rhombohedral In$_2$NAs (space group No. 160)
functional: GGA-PBEsol
unit cell volume (hexagonal axes, 12 atoms): 254.4 Å³

triclinic CuS$_2$C$_2$O$_6$Cl$_6$ (space group No. 2)
functional: LDA
remark: doubtful
unit cell volume (Z = 1): 256.4 Å³

tetragonal Sr$_4$As$_2$O (space group No. 139)
functional: LDA
unit cell volume: 363.5 Å³
number of formula units Z: 2

cubic scandium oxide
functional: r2SCAN+rVV10
unit cell volume: 945.6 Å³
number of formula units Z: 16
volume per atom: 11.82 Å³

cubic RbNaTa$_2$O$_6$ (space group No. 225)
functional: r²SCAN
unit cell volume: 508.4 Å³
number of formula units Z: 4

tetragonal SrGa$_2$GeN$_4$ (space group No. 121)
functional: r²SCAN
unit cell volume: 205.1 Å³
number of formula units Z: 2

trigonal SrAs$_2$O$_6$ (space group No. 162)
functional: r²SCAN
unit cell volume (9 atoms): 112.2 Å³

monoclinic K$_2$TeOF$_4$ (space group No. 15)
functional: r2SCAN+rVV10
unit cell volume: 550.1 Å³
number of atoms in the cell: 32

monoclinic Tl$_3$BiF$_6$ (space group No. 12)
functional: r²SCAN
unit cell volume: 425.2 Å³
number of formula units Z: 2
volume per atom: 21.26 Å³

orthorhombic SrAlON (space group No. 24)
functional: r2SCAN+rVV10
unit cell volume (Z = 4): 221.3 Å³

trigonal Ra$_2$SrCd$_6$As$_6$ (space group No. 162)
functional: PET-MAD-S 1.6 (machine-learned potential)
unit cell volume (Z = 1): 422.0 Å³

orthorhombic Sr$_2$PtH$_5$ (space group No. 65)
functional: r²SCAN
unit cell volume: 436.8 Å³
number of atoms in the cell: 32

cubic sodium selenoantimonate
functional: PET-OMAD-S (machine-learned potential)
unit cell volume (Z = 2): 406.0 Å³

tetragonal Ni$_7$Al (space group No. 139)
functional: PET-OMat-S (machine-learned potential)
unit cell volume: 175.8 Å³
number of formula units Z: 2
volume per atom: 10.99 Å³

cubic V$_6$IrNi (space group No. 200)
functional: HSE
unit cell volume (Z = 1): 102.4 Å³

tetragonal Y$_2$RuNi (space group No. 123)
functional: HSE
unit cell volume: 77.27 Å³
number of formula units Z: 1

Ca4Ti3O10 (space group I4/mmm)
functional: r²SCAN
unit cell volume: 404.2 Å³
number of formula units Z: 2
volume per atom: 11.89 Å³

GeNbSi2C3Sn (space group Cm)
functional: PET-MAD-S 1.6 (machine-learned potential)
unit cell volume: 245.8 Å³
number of formula units Z: 2

TiN (titanium nitride)
functional: GGA-PBEsol
unit cell volume (Z = 4): 74.83 Å³
volume per atom: 9.354 Å³

monoclinic AgTeO$_3$ (space group No. 11)
functional: r²SCAN
unit cell volume (Z = 4): 275.4 Å³

tetragonal ZrTe (zirconium monotelluride) (space group No. 109)
functional: SOGGA11
unit cell volume: 194.8 Å³
number of formula units Z: 4

PbIrPAs (space group P3m1)
functional: GGA-PBEsol
unit cell volume (Z = 1): 94.91 Å³

trigonal NiRhF$_6$ (space group No. 147)
functional: PET-OMat-S (machine-learned potential)
unit cell volume: 300.1 Å³
number of atoms in the cell: 24

Li2BeS2 (space group I-42d)
functional: HSE
unit cell volume (Z = 4): 312.0 Å³

Ga2Al2PAs3 (space group R3m)
functional: GFN1-xTB (tight binding)
unit cell volume (hexagonal axes, 24 atoms): 538.7 Å³

orthorhombic ScAgHfS$_4$ (space group No. 74)
functional: PET-MAD-S 1.6 (machine-learned potential)
unit cell volume (Z = 4): 611.7 Å³

triclinic C$_9$H$_{11}$NO$_3$ (space group No. 1)
functional: r2SCAN+rVV10
unit cell volume (24 atoms): 207.3 Å³

cubic LiPtAl$_2$ (space group No. 225)
functional: PET-OMAD-S (machine-learned potential)
unit cell volume: 220.0 Å³
number of formula units Z: 4

rhombohedral AlBAs$_2$ (space group No. 160)
functional: PET-OMAD-S (machine-learned potential)
unit cell volume (hexagonal axes): 218.0 Å³
number of formula units Z: 3

cubic Ca$_4$Ga$_6$O$_{13}$ (space group No. 217)
functional: TM
unit cell volume: 735.7 Å³
number of formula units Z: 2

orthorhombic SrPdO$_3$ (space group No. 62)
functional: r2SCAN+rVV10
unit cell volume (Z = 4): 266.8 Å³
volume per atom: 13.34 Å³

tetragonal GeScSbSe$_4$ (space group No. 119)
functional: rev-vdW-DF2
unit cell volume (Z = 2): 358.8 Å³
volume per atom: 25.63 Å³